First-principles data

Within r²SCAN+rVV10, CuCo$_{2}$Se$_{3}$ (R3m, No. 160) is found to have a net magnetization of 0.00 μB/atom.